## Mg₆PdAu₅ [Immm]
r²SCAN results
interband part of Im ε(ω) at a photon energy of 0.5 eV: 43
interband part of Im ε(ω) at a photon energy of 0.75 eV: 22
interband part of Im ε(ω) at a photon energy of 1 eV: 22
interband part of Im ε(ω) at a photon energy of 1.25 eV: 28
interband part of Im ε(ω) at a photon energy of 1.5 eV: 24
interband part of Im ε(ω) at a photon energy of 2 eV: 13

## Cu3InS4 [Pmn21]
r²SCAN results
interband part of Im ε(ω) at a photon energy of 3 eV: 1.8
interband part of Im ε(ω) at a photon energy of 5 eV: 5.8

## Pd8GaTe2 [Immm]
r²SCAN results
interband part of Im ε(ω) at a photon energy of 0.5 eV: 80
interband part of Im ε(ω) at a photon energy of 0.75 eV: 42
interband part of Im ε(ω) at a photon energy of 1 eV: 35
interband part of Im ε(ω) at a photon energy of 1.25 eV: 30
interband part of Im ε(ω) at a photon energy of 1.5 eV: 24
interband part of Im ε(ω) at a photon energy of 2 eV: 22

## Y₂Mg₃Pd₂ [C2/m]
r²SCAN results
interband part of Im ε(ω) at a photon energy of 0.5 eV: 98
interband part of Im ε(ω) at a photon energy of 0.75 eV: 63
interband part of Im ε(ω) at a photon energy of 1 eV: 40
interband part of Im ε(ω) at a photon energy of 1.25 eV: 25
interband part of Im ε(ω) at a photon energy of 1.5 eV: 17
interband part of Im ε(ω) at a photon energy of 2 eV: 10

## La₂Cu₃AgSn₄ [P4̄m2]
r²SCAN results
interband part of Im ε(ω) at a photon energy of 3 eV: 14
interband part of Im ε(ω) at a photon energy of 5 eV: 7.6

## Y6Mg5In [Cmmm]
r²SCAN results
interband part of Im ε(ω) at a photon energy of 3 eV: 12
interband part of Im ε(ω) at a photon energy of 5 eV: 5.7

## KEuPd₄ [F4̄3m]
r²SCAN results
interband part of Im ε(ω) at a photon energy of 0.5 eV: 39
interband part of Im ε(ω) at a photon energy of 0.75 eV: 20
interband part of Im ε(ω) at a photon energy of 1 eV: 21
interband part of Im ε(ω) at a photon energy of 1.25 eV: 22
interband part of Im ε(ω) at a photon energy of 1.5 eV: 26
interband part of Im ε(ω) at a photon energy of 2 eV: 15

## TiNiPdCu [I4̄m2]
r²SCAN results
interband part of Im ε(ω) at a photon energy of 0.5 eV: 2.8
interband part of Im ε(ω) at a photon energy of 0.75 eV: 6.2
interband part of Im ε(ω) at a photon energy of 1 eV: 22
interband part of Im ε(ω) at a photon energy of 1.25 eV: 38
interband part of Im ε(ω) at a photon energy of 1.5 eV: 34
interband part of Im ε(ω) at a photon energy of 2 eV: 29